DFT results

DFT (r2SCAN) run on La3Ga4Sn2 (space group C2/m) finished: shear modulus = 47.3 GPa, Young's modulus = 114 GPa, Poisson ratio = 0.20, density = 6.65 g/cm³, hydrostatic bulk modulus = 62.3 GPa, universal anisotropy index = 0.76
DFT (r2SCAN) run on ScNiCu4 (space group F-43m) finished: shear modulus = 52.3 GPa, Young's modulus = 140 GPa, Poisson ratio = 0.34, density = 7.68 g/cm³, hydrostatic bulk modulus = 145 GPa, universal anisotropy index = 0.00
DFT (r2SCAN) run on Mg5Ga4 (space group #12) finished: shear modulus = 23.2 GPa, Young's modulus = 60.6 GPa, Poisson ratio = 0.31, density = 3.69 g/cm³, hydrostatic bulk modulus = 52.4 GPa, universal anisotropy index = 0.23
r²SCAN+rVV10 run on CuAlP2S6 (space group #4) finished: shear modulus = 24 GPa, Young's modulus = 59 GPa
r²SCAN+rVV10 run on C4H6Cl4Cu4N4 (space group #14) finished: shear modulus = 12.3 GPa, Young's modulus = 32.9 GPa, Poisson ratio = 0.33, density = 3.03 g/cm³, hydrostatic bulk modulus = 32.3 GPa, universal anisotropy index = 0.60